[r2SCAN] rhombohedral SrRhIr2Ga4 (R-3m): Fermi-level density of states g(E_F) in the presence of SOC = 0.42 per eV per atom
[r2SCAN + SOC] rhombohedral MgCdSeS (R3m), mobile electrons: Seebeck coefficient at 600 K and a carrier concentration of 1e+18 cm⁻³ = -369 μV K⁻¹, Seebeck coefficient at 600 K and a carrier concentration of 1e+19 cm⁻³ = -183 μV K⁻¹, Seebeck coefficient at 600 K and a carrier concentration of 1e+20 cm⁻³ = -58 μV K⁻¹
[r2SCAN+rVV10] hexagonal K4Na2BiSb (P-6m2): nearest-neighbour Na–Bi distance = 3.25 Å, nearest-neighbour Na–Sb distance = 3.25 Å, shortest K–K distance = 3.57 Å, nearest-neighbour K–Sb distance = 3.66 Å
[HSE06] a-Ga40O60, Ag at an interstitial site (Ag_{i}) (remark: this method missed its lab check; a learned potential made the glass): σ[ε_vert(+2→+1) − E_VBM] over sites = 0.49 eV